1. MgHg2ZnTeS3 (Cm): PET-OMat-S (machine-learned potential) cell volume V 423.0 Å³, number of formula units Z 2, volume per atom 26.44 Å³
2. BaLaCu2Ge2 (P4mm): HSE12s cell volume V (Z = 1) 144.3 Å³, volume per atom 24.05 Å³
3. PbZnCoF6 (P-31c): r2SCAN+U cell volume V (Z = 2) 261.4 Å³, volume per atom 14.52 Å³
4. Ta5NbC3 (P3m1): r2SCAN+D3(BJ)-ATM cell volume V 124.0 Å³, number of atoms in the cell 9
5. In2GaSb3 (I-4m2): LDA cell volume V (Z = 2) 375.2 Å³
6. NaZnAs (Pca2_1): r2SCAN cell volume V 272.5 Å³, number of formula units Z 4
7. Cs2Hg2Br2I3Cl (Pm): SevenNet-0 (machine-learned potential) (remark: doubtful: it relaxed to a cell whose proportions differ from the given one's by over 8%) cell volume V (10 atoms) 500.2 Å³
8. Nb5Al2C3 (R-3m): r2SCAN cell volume V (hexagonal axes, Z = 3) 416.4 Å³, volume per atom 13.88 Å³